Calculated properties

Within DFT (r2SCAN), Ce3O3S2 [Pnma] is found to have a cell volume V of 590.7 Å³ and a number of formula units Z of 4.

AlGaSb2 [#123] was studied in WC, where its cell volume V equals 92.83 Å³ and its number of formula units Z equals 1.

BaGe [#63] was studied in DFT (LDA), where its cell volume V (8 atoms) equals 246.4 Å³.

HfTi3Ge2 [I4mm] was studied in vdW-DF3-opt2, where its cell volume V (12 atoms) equals 200.6 Å³.

Within DFT (r2SCAN), AlAsIn3P2Sb [#1] is found to have a cell volume V (8 atoms) of 216.3 Å³ and a volume per atom of 27.04 Å³.

AuS3SnY [#62] was studied in DFT (r2SCAN), where its cell volume V (24 atoms) equals 587.5 Å³.

Within r2SCAN+rVV10, α-OPb is found to have a cell volume V (Z = 2) of 79.32 Å³.

Within PET-OMat-S (machine-learned potential), GeSi [#156] is found to have a cell volume V of 263.9 Å³, a number of formula units Z of 6 and a volume per atom of 21.99 Å³.

Within MACE-MPA-0 (machine-learned potential), Ni2Pd [#71] is found to have a cell volume V (Z = 2) of 75.22 Å³.

Within r2SCAN+rVV10, AlCsI4 [#82] is found to have a cell volume V of 521.0 Å³ and a number of atoms in the cell of 12.

AsInNiO6 [#163] was studied in r2SCAN+rVV10, where its cell volume V (Z = 2) equals 182.7 Å³ and its volume per atom equals 10.15 Å³.

SrCu2O2 [I41/amd] was studied in PBEsol+U, where its cell volume V equals 286.3 Å³ and its number of formula units Z equals 4.

FeMoV2 [#225] was studied in hybrid DFT (HSE06), where its cell volume V equals 203.4 Å³, its number of atoms in the cell equals 16 and its volume per atom equals 12.71 Å³.

Within SevenNet-l3i5 (machine-learned potential), Co9MoNb2 [#160] is found to have a cell volume V (hexagonal axes) of 429.9 Å³, a number of formula units Z of 3 and a volume per atom of 11.94 Å³.

Ni2P2ScTi [#11] was studied in DFT (r2SCAN), where its cell volume V (12 atoms) equals 156.8 Å³.

F48LaV15 [#148] was studied in hybrid DFT (HSE06), where its cell volume V (hexagonal axes) equals 2667 Å³ and its number of atoms in the cell equals 192.